DFT results

With r2SCAN, we obtain for Cu2Ag6Zn3Si2 (space group No. 215) a volume of the unit cell (52 atoms) of 788.8 Å³. With LDA, we obtain for Pt3In (space group P63/mmc) a volume of the unit cell (8 atoms) of 126.1 Å³. Calculations on In4NAs3 (space group No. 38) with r2SCAN yield a volume of the unit cell (Z = 2) of 397.2 Å³. Calculations on NdTmSbTe3 (space group No. 25) with r2SCAN+rVV10 yield a volume of the unit cell of 172.6 Å³ and a number of formula units Z of 1. Calculations on W3NbSe5Te3 (space group No. 156) with rev-vdW-DF2 yield a volume of the unit cell (12 atoms) of 272.2 Å³ and a volume per atom of 22.68 Å³. Calculations on CuCrS2 (copper chromium disulfide) (space group No. 166) with PET-OMat-S (machine-learned potential) yield a volume of the unit cell (hexagonal axes) of 222.8 Å³ and a number of formula units Z of 3. With r2SCAN+rVV10, we obtain for Fr2PdBr6 (space group Fm-3m) a volume of the unit cell of 1229 Å³, a number of formula units Z of 4 and a volume per atom of 34.14 Å³. Calculations on Sr2Au3Ga (space group No. 25) with HSE06 yield a volume of the unit cell (6 atoms) of 154.3 Å³ and a volume per atom of 25.72 Å³. With LDA, we obtain for CaO3 (space group Aea2) a volume of the unit cell of 181.8 Å³ and a number of formula units Z of 4. Calculations on N3Cl (chlorine azide) (space group No. 36) with rVV10 yield a volume of the unit cell of 265.7 Å³, a number of formula units Z of 4 and a volume per atom of 16.60 Å³. Calculations on Be2HgZnS4 (space group No. 8) with HSE06 yield a volume of the unit cell of 293.4 Å³, a number of formula units Z of 2 and a volume per atom of 18.34 Å³. Calculations on Li2WS4 (space group I-42m) with rev-vdW-DF2 yield a volume of the unit cell of 338.0 Å³ and a number of atoms in the cell of 14. With PBEsol, we obtain for TiW6 (space group R-3) a volume of the unit cell (hexagonal axes, 21 atoms) of 328.2 Å³ and a volume per atom of 15.63 Å³. With PBEsol, we obtain for MnNbC2 (space group No. 38) a volume of the unit cell (Z = 2) of 73.26 Å³. With SevenNet-0 (machine-learned potential), we obtain for Ru4NiPd3P4 (space group No. 215) a volume of the unit cell of 173.4 Å³ and a number of formula units Z of 1. Calculations on TmAlCO (space group P63mc) with r2SCAN yield a volume of the unit cell (8 atoms) of 102.8 Å³ and a volume per atom of 12.85 Å³. With PBE, we obtain for Ni3VCrSb4 (space group No. 194) a volume of the unit cell (Z = 2) of 314.3 Å³ and a volume per atom of 17.46 Å³. With r2SCAN, we obtain for ordered Si1.5Ge0.5Ta (space group No. 22) a volume of the unit cell of 391.8 Å³, a number of atoms in the cell of 24 and a volume per atom of 16.33 Å³. Calculations on AuSb2 (gold diantimonide) (space group No. 205) with r2SCAN+rVV10 yield a volume of the unit cell of 300.7 Å³, a number of atoms in the cell of 12 and a volume per atom of 25.06 Å³. Calculations on BiAuO(SO4) (space group No. 2) with r2SCAN+rVV10 yield a volume of the unit cell (Z = 2) of 252.3 Å³. With SevenNet-l3i5 (machine-learned potential), we obtain for LaTaSbO (space group No. 129) a volume of the unit cell (Z = 2) of 173.9 Å³. Calculations on r-boron monosulfide with r2SCAN yield a volume of the unit cell (hexagonal axes, 12 atoms) of 173.8 Å³. With r2SCAN, we obtain for Ca2Pd3AgAl4 (space group No. 115) a volume of the unit cell of 193.3 Å³, a number of atoms in the cell of 10 and a volume per atom of 19.33 Å³. With PET-MAD-S 1.6+D3(BJ) (machine-learned potential), we obtain for BiSb5Te9 (space group No. 8) a volume of the unit cell of 997.6 Å³, a number of atoms in the cell of 30 and a volume per atom of 33.25 Å³. With r2SCAN, we obtain for LaNi4Pt (space group Cmmm) a volume of the unit cell (Z = 2) of 178.6 Å³ and a volume per atom of 14.88 Å³. With HSE06, we obtain for CsNa2Cl3 (space group No. 164) a volume of the unit cell (6 atoms) of 170.3 Å³. With LDA, we obtain for MgAsO3 (space group No. 148) a volume of the unit cell (hexagonal axes, 30 atoms) of 312.3 Å³ and a volume per atom of 10.41 Å³. With r2SCAN, we obtain for Co2MnGa (space group No. 123) a volume of the unit cell (Z = 1) of 46.00 Å³. Calculations on BiScTe3 (space group Cm) with LDA yield a volume of the unit cell of 304.6 Å³ and a number of atoms in the cell of 10. Calculations on Mn2FeAl (space group Imm2) with r2SCAN yield a volume of the unit cell of 103.6 Å³ and a number of atoms in the cell of 8. Calculations on CaNi2Zn3 (space group P6/mmm) with r2SCAN yield a volume of the unit cell of 276.7 Å³, a number of formula units Z of 3 and a volume per atom of 15.37 Å³. With HSE06, we obtain for orthorhombic scandium tungstate a volume of the unit cell (Z = 4) of 1267 Å³ and a volume per atom of 18.63 Å³.